## C4MoSiW2 (11-20) surface (space group P3m1), 4.7-Å-thick slab
DFT (LDA) results
surface electron affinity: 4.8 eV